Simulation summary

Formula  Symmetry  Method  Remark  Net moment [μB per atom]
CaLu2Te2Br4  C2/m  r²SCAN+rVV10  -  0.00
TbNiAl  P-62m, No. 189  DFT (r2SCAN)  4f moments left out  0.00
Ir3Ga2S2  R-3m, No. 166  DFT (r2SCAN)  -  0.00
Mg6Cd2Sn  P-62m, No. 189  DFT (r2SCAN)  -  0.00
Cd8Te7Cl2  Cm, No. 8  r²SCAN+rVV10  -  0.00
MnFe2TcO6  R3  r²SCAN+U  -  0.20
IrPSe  Pca2_1, No. 29  rev-vdW-DF2  -  0.00
B3As2PO12  C2, No. 5  DFT (r2SCAN)  -  0.00